First-principles data

Li3FeNbO5 (space group C2/c) was studied in r²SCAN+U, where its crystallographic density D_x equals 4.46 g/cm³ and its energy relative to competing phases equals 26 meV/atom. Within r²SCAN+U, KFeOF2 (space group Imma) is found to have a crystallographic density D_x of 3.85 g/cm³ and an energy relative to competing phases of 56 meV/atom. Within r2SCAN meta-GGA, CdClF (space group R-3m) is found to have a crystallographic density D_x of 4.81 g/cm³ and a cohesion energy of 2.94 eV per atom. KNaW4O12 (space group P4/mmm) was studied in r2SCAN meta-GGA, where its crystallographic density D_x equals 7.22 g/cm³, its cohesion energy equals 6.11 eV per atom and its N(E_F) equals 0.15 per eV per atom.